First-principles data

* Rb2TiCl4Br2 (I4/mmm): PET-OMat-S+D3(BJ) (machine-learned potential) lowest optical phonon frequency at Γ (imaginary shown as negative) 25.75 1/cm
* TiSSe4O12 (P-1): MACE-MPA-0 (machine-learned potential) lowest optical phonon frequency at Γ (imaginary shown as negative) -376.0 1/cm
* Cd4SnSe2Te3 (R3m), on the lattice of Pb4SnSe2Te3: PET-OMAD-S (machine-learned potential) lowest optical phonon frequency at Γ (imaginary shown as negative) -35.66 1/cm
* Cs2Cd3Zr2S8 (P-1): r2SCAN meta-GGA lowest optical phonon frequency at Γ (imaginary shown as negative) 19.06 1/cm, mean high-frequency relative permittivity 4.462, zero-frequency electronic refractive index (directional average) 2.112
* vulcanite CuTe (Pmmn): optPBE-vdW lowest optical phonon frequency at Γ (imaginary shown as negative) 63.20 1/cm
* Ti3N4 (C2/m): MACE-MPA-0 (machine-learned potential) lowest optical phonon frequency at Γ (imaginary shown as negative) 106.4 1/cm
* Li3Tl (Fm-3m), under biaxial strain of +1% in the (111) plane, other dimensions fixed: HSE06 hybrid DFT lowest optical phonon frequency at Γ (imaginary shown as negative) 176.5 1/cm
* TaPt (P4/nmm), +1.5% biaxial strain in the (100) plane: DFT (PBEsol) lowest optical phonon frequency at Γ (imaginary shown as negative) 110.9 1/cm
* HfZrSe3Te (P3m1), +1% (0001) biaxial strain: r²SCAN+rVV10 lowest optical phonon frequency at Γ (imaginary shown as negative) 22.46 1/cm
* CaZrO3 (Cmcm): rigid-ion Morse (force field) lowest optical phonon frequency at Γ (imaginary shown as negative) 94.49 1/cm
* ZnPS3 (C2/m): rVV10 lowest optical phonon frequency at Γ (imaginary shown as negative) 38.15 1/cm
* HfPbGe2O8 (P2/m): DFT (PBEsol) lowest optical phonon frequency at Γ (imaginary shown as negative) 77.99 1/cm, orientation-averaged phonon thermal conductivity at room temperature 9.912 W m-1 K-1, directionally averaged lattice thermal conductivity at room temperature without isotope scattering 9.963 W m-1 K-1
* D03 Fe3Ge, +3% (110) biaxial strain: HISS (remark: doubtful: the cells may be in different spin or electronic states, so their differences needn't come from the stated change) lowest optical phonon frequency at Γ (imaginary shown as negative) 154.7 1/cm
* HfZrMoIr (F-43m): PET-OMat-S (machine-learned potential) lowest optical phonon frequency at Γ (imaginary shown as negative) 135.7 1/cm
* Cd4MgS4Se (R3m): PET-OMat-S (machine-learned potential) lowest optical phonon frequency at Γ (imaginary shown as negative) 29.48 1/cm
* NaVNiAs2 (I-4m2): DFT (PBEsol) lowest optical phonon frequency at Γ (imaginary shown as negative) 115.0 1/cm